Simulation summary

r²SCAN predicts that a (011) slab of modderite (CoAs) has a work function φ of 4.97 eV.

r²SCAN predicts that ordered Sr<sub>0.5</sub>Ca<sub>0.5</sub>Au (space group Amm2) has a formation energy of -0.82 eV per atom.